First-principles data

| Crystal | Symmetry | Case | Functional | Remark | Result | observed |
|---|---|---|---|---|---|---|
| gallium mononitride (GaN) | - | Be_Ga defect | HSE06 | - | net spin magnetic moment ms at defect charge 0 1 μB; net spin magnetic moment ms at defect charge -1 0 μB | - |
| BiErO₉W₂ | Pnma | - | r²SCAN | - | Er 5d orbital occupancy per atom 1.1; centre of gravity of the occupied Er 5d states with respect to the top of the valence band -3.52 eV; Bi 6s orbital occupancy per atom 1.8; centre of gravity of the occupied Bi 6s states with respect to the top of the valence band -7.91 eV; Bi 6p orbital occupancy per atom 1.3; centre of gravity of the occupied Bi 6p states with respect to the top of the valence band -3.12 eV | - |
| BrNNp | R3̄m | - | r²SCAN+rVV10 | - | electron effective mass for density of states calculations 1.8 m0; conduction band effective density of states Nc at 300 K 6e+19 cm^-3; ΔE to next CB (same spin) 0.02 eV; hole mass 1.9 m0; hole DOS mass mdh 4.7 m0; Nv at 300 K 2.5e+20 cm^-3 | - |
| silver aluminium oxide (AgAlO₂) | P6₃/mmc | strained +1.12% in shear between [112̄0] and [0001] | MACE-MPA-0 (machine-learned potential) | - | ΔE vs. the undeformed cell 0.146 meV per atom; shear stress τ 0.358 GPa | - |
| Fe₅Ir₆W | Immm | - | r²SCAN | - | magnetic moment per atom 0.00 Bohr magnetons per atom | - |
| BGeNi₅ | P4/mmm | - | r²SCAN | - | C_abs/V of a small sphere in water (400–700 nm) 16 μm²/μm³; C_abs/V of a small sphere in water (700–1350 nm) 3.8 μm²/μm³ | - |
| rocksalt silver monochloride | - | - | r²SCAN | - | energy above hull (E_hull) 0.0 meV per atom; E_coh 2.73 eV/atom; mass density 5.58 g/cm3 | cohesive energy 533.3 kJ/mol (enthalpy of atomisation at 298.15 K), density 5.571 g/cm³ (chlorargyrite, rock salt, 299 K, X-ray diffraction) |
| pyrite-type palladium difluoride | - | - | r²SCAN | - | √⟨u²⟩ per Cartesian component for Pd at 298 K 0.078 Å; √⟨u²⟩ per Cartesian component for F at 298 K 0.104 Å | - |
| InAlSb2 | P-4m2 | holes | HSE06 with spin–orbit coupling | - | peak relaxation-time-normalized power factor at 300 K 4.8 ×10¹⁰ W/(m K² s); peak relaxation-time-normalized power factor at 600 K 15 ×10¹⁰ W/(m K² s); peak relaxation-time-normalized power factor at 900 K 30 ×10¹⁰ W/(m K² s) | - |
| Pt₈W | I4/mmm | - | r²SCAN | - | formation enthalpy -0.21 eV/atom | - |
| YPtCrO5 | Pbam | - | r²SCAN+U | - | mass density 7.59 g/cm3; signed distance to the hull of all other phases (positive above) 94 meV per atom | - |
| ReIr5 | Cmmm | +3% biaxial strain in the (001) plane, other dimensions held | PET-OMAD-S (machine-learned potential) | without LO-TO splitting | highest Γ-point phonon frequency 180 cm-1 | - |